Q: What does PBEsol+DMFT give for SnCoSm3 (No. 221)?
A: The γ_el is 9.330 mJ/(mol K²).

Q: What does PBEsol+DMFT give for MoW2 (No. 69)?
A: The γ_el is 3.690 mJ/(mol K²).